formula; space group; case; method; remark; result
Sc₈CP₃Se₃; R3̄m; -; r2SCAN meta-GGA; -; "lightness in the CIE L*a*b* color space 58; CIE 1976 a* coordinate 0.00; CIELAB b* -11; C* (CIELAB color) 11"
spinel cobalt ferrite; Fd3̄m; -; HSE06 hybrid DFT; -; calculated VBM–CBM gap 1.52 eV
La₃Pt₈Zn; Cm; -; DFT (PBEsol); -; "a 9.406 Å; b lattice parameter 5.431 Å; lattice parameter c 9.378 Å"
NaTlAl₂Cl₈; R3̄; -; r²SCAN+rVV10; -; "electron effective mass mn* (density of states) 7.8 m₀; NC (300 K) 5.5e+20 cm^-3; energy offset of the second conduction band from the first 0.25 eV; effective mass (holes) 10 m₀; valence band DOS mass 18 m₀; hole effective density of states (Nv) at 300 K 1.9e+21 cm^-3"
Hf₃Ni₂IrGa₃; P6̄2m; -; r2SCAN meta-GGA; -; resistivity–mean free path product along the worst axis 68.9 ×10⁻¹⁶ Ω m²
Ti3Ta4W12Ru4Os4Sn3; Cmmm; -; r2SCAN meta-GGA; -; "G 138 GPa; modulus of elasticity 355 GPa"
V₃SCl₇; Cm; -; r²SCAN+U+rVV10 shifted to the HSE06 gap; -; "calculated absorption edge offset above Eg 0.08 eV; optical absorption edge at 10 μm⁻¹ (direct transitions only) 2.71 eV; 589 nm absorption coefficient due to k-conserving transitions 0.00 per μm; ideal solar cell efficiency for a 0.5 μm thick absorber with direct absorption only 9.9 %"
Ag₂O₃ (silver sesquioxide); Fdd2; Cu interstitial, μi fixed by the host's decomposition phases; r²SCAN with HSE06 band edges; -; E_f(q = 0, EF = E_VBM) 1.47 eV
Ca₃Pd₂; R3̄; -; r2SCAN meta-GGA; -; "Ca phonon band center 151 cm⁻¹; Pd phonon band center 81 cm⁻¹"
MgHg2CdTe4; I-42m; Hg on Cd's site, in the growth that favours it most; r²SCAN+rVV10 with HSE06 band edges; -; "E_f(q = +2, EF = E_VBM) 0.44 eV; E_f(q = 0, EF = E_VBM) 0.01 eV"
BaCl2·H2O; Pnma; N on O's site; r²SCAN with HSE06 band edges; -; "ZPL position for electron capture by a center of charge 0 3.62 eV; E_rel (e⁻ capture at q = 0) 1.31 eV; average phonon energy ⟨ħω⟩ for electron trapping at a defect of charge 0 49 meV; lower bound on the Huang–Rhys factor S for electron capture in charge state 0 26.5; classical barrier for electron capture by multiphonon emission at a center of charge 0 1.02 eV; PL band maximum ħω_max for radiative capture of a CBM electron in charge state 0 2.31 eV"
Cs₃ThU₂Te₆; C2/m; -; r²SCAN+rVV10; -; density of states at the Fermi level with spin-orbit coupling 0.33 per eV per atom
C15H17FeI2N2O3; P-1; -; r²SCAN+rVV10; -; "shortest N–H distance 1.03 Å; shortest H–C distance 1.08 Å; shortest C–O distance 1.31 Å; shortest N–C distance 1.34 Å; shortest C–C distance 1.38 Å; shortest Fe–O distance 1.90 Å"
SnSSe; P2/m; isolated sheet, 2 monolayers; r²SCAN+D3(BJ); -; surface electron affinity 5.22 eV
TiZr3Nb2N6; P-6m2; -; PET-MAD-S 1.6 (machine-learned potential); -; "modulus of rigidity (Hill average) 176.8 GPa; E_VRH 426.4 GPa; c11 487.2 GPa; c12 130.1 GPa; c13 94.06 GPa; c33 563.8 GPa"
HfMn₆Sn₆; P6/mmm; copper dissolved at low concentration; r2SCAN meta-GGA; it replaces Mn; "ΔH_soln (at solute saturation) 0.41 eV; ΔV on adding the solute -3.3 Å³ per solute atom"